NbNiP2 (Pnma) / r²SCAN / DOS at E_F: 0.31 per eV per atom
GaIrMnNb (F-43m, No. 216) / r²SCAN / interband imaginary permittivity ε″ at 3 eV: 22 / interband imaginary permittivity ε″ at 5 eV: 14
Cs4Cu3F10 (C2, No. 5) / r²SCAN / saturation magnetisation μ_0M_s: 0.11 T
TiPtCu2Zn (P21/m) / r²SCAN / Zn NQCC (absolute value): 5.59 MHz / highest nuclear quadrupole resonance frequency of zinc: 1.66 MHz
TaOSe (P21/c) / r²SCAN+rVV10 / average Bader charge of Ta: 2.07 e / average Bader charge of O: -1.28 e / average Bader charge of Se: -0.79 e
LuBi(BO3)2 (R-3) / HSE / calculated electronic band gap: 5.2 eV
Be2PtTi2 (P4/mbm, No. 127), partner: Cu(111) / r²SCAN+rVV10 / work of adhesion to Cu(111) (r2SCAN+rVV10): 3.55 J/m2
TaCr2/ZnO(0001) metal-semiconductor junction / r²SCAN / areal energy density of the interface: -2.10 J/m2
Cs2TaBr4F2 (C2/m) / r²SCAN+rVV10 / E_above_hull: 22 meV atom⁻¹ / cohesive energy of the solid: 4.13 eV per atom / ρ: 4.67 g cm⁻³ / energy of formation including the spin-orbit interaction: -2.176 eV per atom
As2IrTi6 (P-62m, No. 189) / r²SCAN / V_zz at the As nucleus: 1.58 ×10²¹ V/m² / arsenic electric field gradient (EFG) asymmetry parameter: 0.21 / As NQCC (absolute value): 11.9 MHz / highest nuclear quadrupole resonance frequency of arsenic: 5.99 MHz
Sr4CaGe3 (I4/mcm) / r²SCAN / abs. cross section per particle volume (small sphere in water, 400–700 nm): 13 μm²/μm³ / abs. cross section per particle volume (small sphere in water, 700–1350 nm): 3.5 μm²/μm³
C10H17NO (P-1, No. 2) / HSE / calculated electronic band gap: 4.3 eV
AgBaF6Tl (P312, No. 149) / HSE / calculated electronic band gap: 3.3 eV
CsO5TaTi (Pnma, No. 62) / HSE / calculated min. direct gap: 5.23 eV / calculated band gap with SOC: 5.05 eV / ρ: 5.86 g cm⁻³ / decomposition energy ΔE_d (compound minus competing phases): 30 meV atom⁻¹
CaNaSnTl (F-43m, No. 216) / GGA-PBEsol (remark: without LO-TO splitting) / highest-frequency Γ mode without LO–TO splitting: 166 1/cm
AuInLi2 (F-43m, No. 216), electron carriers / r²SCAN with spin–orbit coupling (remark: The undoped crystal's own electrons and holes change the coefficient by 10 μV/K or more up to 10²¹ per cm³ at 300 K, up to 10²¹ at 600 K and up to 10²¹ at 900 K, and the second set's often at heavier doping and lower temperature too. Those values hang on the overlap, and on giving electrons and holes the same relaxation time. r2SCAN can close a real gap. HSE06 gives these bands no gap) / Seebeck coefficient at 900 K and a carrier concentration of 1e+18 cm⁻³: -1 μV/K / Seebeck coefficient at 900 K and a carrier concentration of 1e+19 cm⁻³: -1 μV/K / Seebeck coefficient at 900 K and a carrier concentration of 1e+20 cm⁻³: -1 μV/K / Seebeck coefficient at 900 K and a carrier concentration of 1e+21 cm⁻³: -1 μV/K
Fm-3m CdO(100) deposited on P2/c ScNbO4(11-1) / r²SCAN+rVV10 with HSE06 band edges / VBO (CdO − ScNbO4): 0.603 eV / CBO (CdO − ScNbO4): -3.66 eV
O3PdTe (C2/m, No. 12) / HSE / calculated electronic band gap: 1.8 eV
Ba3Gd4O9 (R32, No. 155) / r²SCAN / electron DOS effective mass: 0.71 m₀ / conduction band effective density of states N_c at 300 K: 1.5e+19 cm^-3 / ΔE to next CB (same spin): 0.93 eV / hole effective mass m_h*: 5.9 m₀ / hole density-of-states effective mass: 13 m₀ / effective DOS N_v (T = 300 K): 1.1e+21 cm^-3
Ge3Te2Se (P3m1) / HSE / calculated electronic band gap: 0.7 eV
Al3GaO6 (P-1, No. 2), point defect Al_i / r²SCAN with HSE06 band edges (remark: further charges may be stable) / full width at half maximum of the emission band at 300 K for hole capture at charge +1: 0.85 eV
As3La2Pd6 (P-62m, No. 189) / r²SCAN / intensity reflection coefficient at 450 nm: 49 % / intensity reflection coefficient at 550 nm: 54 % / intensity reflection coefficient at 633 nm: 53 % / intensity reflection coefficient at 650 nm: 53 %
Cr3TaTiV (R3m, No. 160) / r²SCAN / ρ: 8.76 g cm⁻³ / decomposition energy ΔE_d (compound minus competing phases): 42 meV atom⁻¹ / cohesive energy of the solid: 4.64 eV per atom / Fermi-level density of states: 0.45 per eV per atom
SrLaAgIn (F-43m) / PET-OMAD-S (machine-learned potential) / Hill-averaged shear modulus G_H: 15.29 GPa / Young's modulus (Voigt–Reuss–Hill average): 40.90 GPa / C11: 51.89 GPa / C12: 37.03 GPa / C44: 24.67 GPa / VRH Poisson's ratio: 0.338